Computed values

Within HSE06, the (V_Se + Li_Zn) complex in ZnSe is found to have a metastable (+/0) level relative to the valence band maximum of 2.15 eV, a metastable (+/0) level's depth below the conduction band minimum of 0.26 eV, a metastable (0/−) level relative to the valence band maximum of 1.21 eV and a metastable (0/−) level's depth below the conduction band minimum of 1.21 eV.

The (V_O + Ga_Al) complex in theta-Al2O3 (C2/m) was studied in HSE06 (remark: Ga_Al–v_O(+2) has rearranged away from the named sites), where its metastable (2+/+) level relative to the valence band maximum equals 2.86 eV and its metastable (2+/+) level's depth below the conduction band minimum equals 3.70 eV.

Within HSE06, the (V_O + Sc_Hf) complex in ferroelectric orthorhombic HfO2 is found to have a metastable (−/2−) level relative to the valence band maximum of 5.58 eV, a metastable (−/2−) level's depth below the conduction band minimum of 0.50 eV, a metastable (2−/3−) level relative to the valence band maximum of 5.53 eV and a metastable (2−/3−) level's depth below the conduction band minimum of 0.56 eV.

Within HSE06, the (Si_Ga + O_P) complex in GaP (remark: O_P–Si_Ga(-2) has rearranged away from the named sites) is found to have a metastable (−/2−) level relative to the valence band maximum of 1.65 eV and a metastable (−/2−) level's depth below the conduction band minimum of 0.59 eV.

Within PBE0, the (Zr_Sc + Zr_Sc) complex in bixbyite Sc2O3 is found to have a metastable (2+/+) level relative to the valence band maximum of 5.15 eV and a metastable (+/0) level relative to the valence band maximum of 5.09 eV.

The (Zr_In + C_O) complex in cubic In2O3 was studied in r2SCAN (remark: the host may rearrange around C_O–Zr_In(+5); C_O–Zr_In(+5) may not be converged), where its metastable (6+/5+) level relative to the valence band maximum equals -0.11 eV and its metastable (5+/4+) level relative to the valence band maximum equals 1.12 eV.

Within r2SCAN, the (H_i + C_N) complex in β-Si3N4 is found to have a metastable (−/2−) level relative to the valence band maximum of 2.80 eV.